Calculated properties

| compound | symmetry | method | result |
|---|---|---|---|
| SrC₂ | R3̄m | r²SCAN | conventional cell volume (hexagonal axes) 149.5 Å³; number of formula units Z 3; volume per atom 16.61 Å³ |
| δ′-SrSiO₃ | - | r²SCAN | conventional cell volume (40 atoms) 546.0 Å³ |
| In4SbAs3 | P-43m | GGA-PBEsol | conventional cell volume 244.3 Å³; number of atoms in the cell 8 |
| EuZn₂Ga₂ | P4/nmm | GGA-PBEsol | conventional cell volume 185.7 Å³; number of atoms in the cell 10; volume per atom 18.57 Å³ |
| Ga₄NPAs₂ | P4̄m2 | r²SCAN | conventional cell volume (Z = 1) 150.7 Å³ |
| Hf₃Hg₂N₂ | R3̄m | r²SCAN | conventional cell volume (hexagonal axes) 331.0 Å³; number of formula units Z 3 |
| Nb3Bi | Pm-3n | AM05 | conventional cell volume (Z = 2) 148.8 Å³ |
| B2 RuAl | - | r²SCAN | conventional cell volume 26.53 Å³; number of atoms in the cell 2; volume per atom 13.26 Å³ |